{"formula": "TlCrBrCl2", "sg": "P4/mmm", "xc": "r2SCAN+U+rVV10", "barycentre of the filled part of the Br 4p band referenced to the Fermi energy [eV]": -3.82, "number of electrons in occupied 3p states per Cl atom": 5.5, "barycentre of the filled part of the Cl 3p band referenced to the Fermi energy [eV]": -4.30}
{"formula": "Cu2LuNaP2", "sg": "P-3m1", "xc": "r2SCAN meta-GGA", "barycentre of the filled part of the P 3p band referenced to the Fermi energy [eV]": -3.71}
{"formula": "V4InSe8", "sg": "R-3m", "xc": "r2SCAN meta-GGA", "barycentre of the filled part of the Se 4p band referenced to the Fermi energy [eV]": -3.17}
{"formula": "Ta4Cr2PdSe12", "sg": "C2/m", "xc": "r2SCAN+rVV10", "barycentre of the filled part of the Se 4p band referenced to the Fermi energy [eV]": -3.42}
{"formula": "SnLa3S2", "sg": "Immm", "xc": "r2SCAN+rVV10", "barycentre of the filled part of the Sn 5p band referenced to the Fermi energy [eV]": -1.46, "number of electrons in occupied 3p states per S atom": 4.6, "barycentre of the filled part of the S 3p band referenced to the Fermi energy [eV]": -4.28}
{"formula": "PbY3C", "sg": "Pm-3m", "xc": "r2SCAN meta-GGA", "barycentre of the filled part of the C 2p band referenced to the Fermi energy [eV]": -2.59}
{"formula": "Sn5Se4S", "sg": "I4/mmm", "xc": "r2SCAN+rVV10", "barycentre of the filled part of the S 3p band referenced to the Fermi energy [eV]": -3.82}
{"formula": "Y6SiAs2Te3", "sg": "C2/m", "xc": "r2SCAN+rVV10", "barycentre of the filled part of the As 4p band referenced to the Fermi energy [eV]": -3.23, "number of electrons in occupied 5s states per Te atom": 1.6, "barycentre of the filled part of the Te 5s band referenced to the Fermi energy [eV]": -12.39, "number of electrons in occupied 5p states per Te atom": 4.6, "barycentre of the filled part of the Te 5p band referenced to the Fermi energy [eV]": -4.02}
{"formula": "La3SbAs2", "sg": "Immm", "xc": "r2SCAN+rVV10", "barycentre of the filled part of the Sb 5p band referenced to the Fermi energy [eV]": -1.55, "number of electrons in occupied 4s states per As atom": 1.6, "barycentre of the filled part of the As 4s band referenced to the Fermi energy [eV]": -9.66, "number of electrons in occupied 4p states per As atom": 3.9, "barycentre of the filled part of the As 4p band referenced to the Fermi energy [eV]": -1.69}
{"formula": "Cu2CeLiP2", "sg": "P-3m1", "xc": "r2SCAN meta-GGA", "barycentre of the filled part of the P 3p band referenced to the Fermi energy [eV]": -3.75}
{"formula": "BaPdNpTe3", "sg": "P21/m", "xc": "r2SCAN+rVV10", "barycentre of the filled part of the Np 5f band referenced to the Fermi energy [eV]": -0.82, "number of electrons in occupied 5s states per Te atom": 1.7, "barycentre of the filled part of the Te 5s band referenced to the Fermi energy [eV]": -11.00, "number of electrons in occupied 5p states per Te atom": 4.7, "barycentre of the filled part of the Te 5p band referenced to the Fermi energy [eV]": -2.66}
{"formula": "ThY2Ce3S6", "sg": "C2/m", "xc": "r2SCAN meta-GGA", "barycentre of the filled part of the Th 5f band referenced to the Fermi energy [eV]": -2.28, "number of electrons in occupied 3p states per S atom": 4.5, "barycentre of the filled part of the S 3p band referenced to the Fermi energy [eV]": -5.07}
{"formula": "BiY4As2", "sg": "Cmcm", "xc": "r2SCAN+rVV10", "barycentre of the filled part of the As 4s band referenced to the Fermi energy [eV]": -11.20, "number of electrons in occupied 4p states per As atom": 3.9, "barycentre of the filled part of the As 4p band referenced to the Fermi energy [eV]": -3.19}
{"formula": "Ni2YTe3", "sg": "P2_1/m", "xc": "r2SCAN meta-GGA", "barycentre of the filled part of the Te 5p band referenced to the Fermi energy [eV]": -3.24}
{"formula": "CaLa2CBi", "sg": "P4/mmm", "xc": "r2SCAN+rVV10", "barycentre of the filled part of the Bi 6s band referenced to the Fermi energy [eV]": -11.27, "number of electrons in occupied 6p states per Bi atom": 3.9, "barycentre of the filled part of the Bi 6p band referenced to the Fermi energy [eV]": -2.87}